Computed values

| Crystal | Symmetry | Case | Functional | Remark | Result |
|---|---|---|---|---|---|
| monoclinic Li2In2SiSe6 | Cc | Mg_Li defect, at (0.21, 0.3, 0.67) on Wyckoff site 4a, growth optimized to form this defect | r2SCAN+rVV10 with HSE06 band edges | further charges may be stable | formation energy at the VBM for charge state +1 -1.11 eV; formation energy at the VBM for charge state -1 3.68 eV |
| tetragonal YRhBi2 | I4/mmm | - | r2SCAN+rVV10 | - | unscreened free-electron (Drude) plasma energy 4.28 eV; minimum Drude plasma frequency over polarization directions 3.27 eV; energy of the lowest plasmon mode 14.32 eV; plasmonic quality factor −ε_1/ε_2 at 633 nm 0.33; solar energy absorption of an opaque layer 37 %; luminous transmittance T_lum for a 10 nm thin film 30 % |
| tetragonal BaGa3Sn | I4mm | - | HISS | - | computed band gap 0.0 eV |
| GeS(100) [Pnma] on a Ba2ZnAs2(010) [Ibam] substrate | - | - | r2SCAN+rVV10 | - | separation work 0.628 J/m2; minimum interfacial distance 2.61 angstrom; interface dipole 1.40 eV |